{"compound": "CaPtIn5", "space_group": "P4/mmm", "method": "r2SCAN meta-GGA", "colour CIELAB (L*)": 87, "colour CIELAB (a*)": -2, "colour CIELAB (b*)": 8, "colour CIELAB (C*)": 8}
{"compound": "CuIn3Sb2Te2", "space_group": "P-4m2", "method": "HSE06 hybrid DFT", "calculated least direct gap [eV]": 0.51, "density [g/cm³]": 5.73, "energy above competing phases [meV/atom]": 9}
{"compound": "ordered In0.8Al0.2N", "space_group": "I-4m2", "method": "PET-OMat-S (machine-learned potential)", "formation energy [eV/atom]": -0.22}
{"compound": "sodium ytterbium fluoride NaYbF4", "space_group": "P1", "method": "r2SCAN meta-GGA", "electrons per atom (filled shells, Yb 5d)": 0.9, "band centre from the valence band top (filled shells, Yb 5d) [eV]": -3.69, "electrons per atom (filled shells, Yb 4f)": 13, "band centre from the valence band top (filled shells, Yb 4f) [eV]": -1.11, "electrons per atom (filled shells, F 2p)": 5.6, "band centre from the valence band top (filled shells, F 2p) [eV]": -2.72}
{"compound": "Sc3Mg8", "space_group": "R-3m", "method": "r2SCAN meta-GGA", "plasma frequency [eV]": 2.93, "rms Fermi velocity [×10⁵ m/s]": 3.69, "resistivity times mean free path [×10⁻¹⁶ Ω m²]": 22.8, "lowest plasma frequency [eV]": 2.90, "highest plasma frequency [eV]": 3.00, "resistivity times mean free path along best axis [×10⁻¹⁶ Ω m²]": 22.3}
{"compound": "WMo2STe3Se2", "space_group": "Cm", "system": "(001) in-plane biaxial strain of -1.5%", "method": "r2SCAN+rVV10", "volume [Å³/atom]": 22.8}
{"compound": "Mg-Pt-In compound Mg3Pt4In4", "space_group": "Immm", "method": "r2SCAN meta-GGA", "plasma frequency [eV]": 4.97, "rms Fermi velocity [×10⁵ m/s]": 6.87, "resistivity times mean free path [×10⁻¹⁶ Ω m²]": 15.5, "lowest plasma frequency [eV]": 4.33, "highest plasma frequency [eV]": 5.52, "resistivity times mean free path along best axis [×10⁻¹⁶ Ω m²]": 13.1}
{"compound": "Ce3B2N4", "space_group": "Immm", "method": "r2SCAN meta-GGA", "magnetic moment [μB/atom]": 0.00}
{"compound": "CsCa2Br5", "space_group": "Immm", "method": "r2SCAN+rVV10", "field gradient Vzz (Cs) [×10²¹ V/m²]": -5.87, "field gradient's asymmetry (Cs)": 0.68, "quadrupole coupling size (Cs) [MHz]": 0.487, "highest NQR line (Cs) [MHz]": 0.099, "field gradient Vzz (Ca) [×10²¹ V/m²]": -0.52, "field gradient's asymmetry (Ca)": 0.34}
{"compound": "lanthanum titanium germanide LaTiGe", "space_group": "P4/nmm", "method": "r2SCAN meta-GGA", "elastic constant (C11) [GPa]": 118, "elastic constant (C12) [GPa]": 54.6, "elastic constant (C13) [GPa]": 38.1, "elastic constant (C33) [GPa]": 89.8, "elastic constant (C44) [GPa]": 40.5, "elastic constant (C66) [GPa]": 61.5}
{"compound": "ordered ScSi0.5Ge0.5Se3", "space_group": "R3", "method": "DFT-LDA", "volume [Å³/atom]": 23.2}
{"compound": "rubidium actinium hafnium sulfide Rb2Ac2HfS6", "space_group": "C2/m", "method": "r2SCAN+rVV10", "electron density of states mass [m_e]": 0.85, "effective density of conduction states at 300 K [per cm³]": 2e+19, "distance to the next conduction band [eV]": 0.26, "hole mass [m_e]": 3.9, "hole density of states mass [m_e]": 6.9, "effective density of valence states at 300 K [per cm³]": 4.5e+20}
{"compound": "CuNb3O8", "space_group": "P21/c", "method": "r2SCAN+SOC", "remark": "The undoped crystal's own electrons and holes change the coefficient by 10 μV/K or more up to 10¹⁹ per cm³ at 600 K and up to 10²⁰ at 900 K, and the second set's often at heavier doping and lower temperature too. Those values, of which some even have their sign reversed, hang on the gap, and on giving electrons and holes the same relaxation time. r2SCAN usually makes a gap too narrow. HSE06 gives these bands a gap of 1.76 eV; The holes are so heavy that they may hop rather than move in bands, which the calculation assumes", "undoped Seebeck coefficient (best conducting, 600 K) [μV/K]": -251, "undoped Seebeck coefficient (best conducting, 900 K) [μV/K]": -220, "undoped Seebeck coefficient (second, 600 K) [μV/K]": 253, "undoped Seebeck coefficient (second, 900 K) [μV/K]": 106}
{"compound": "yttrium iridium gallium silicide Y2Ir4GaSi3", "space_group": "P-4m2", "method": "r2SCAN meta-GGA", "states at the Fermi level [per eV per atom]": 0.54}
{"compound": "rubidium rhodium telluride RbRhTe2", "space_group": "P-3m1", "method": "r2SCAN+rVV10", "magnetic moment [μB/atom]": 0.00}
{"compound": "AgCuAl2Te4", "space_group": "I-42m", "method": "r2SCAN+SOC", "remark": "The undoped crystal's own electrons and holes change the coefficient by 10 μV/K or more up to 10¹⁸ per cm³ at 900 K, and the second set's often at heavier doping and lower temperature too. Those values hang on the gap, and on giving electrons and holes the same relaxation time. r2SCAN usually makes a gap too narrow. HSE06 gives these bands a gap of 1.30 eV", "undoped Seebeck coefficient (a, 600 K) [μV/K]": -440, "undoped Seebeck coefficient (a, 900 K) [μV/K]": -315, "undoped Seebeck coefficient (c, 600 K) [μV/K]": -362, "undoped Seebeck coefficient (c, 900 K) [μV/K]": -227}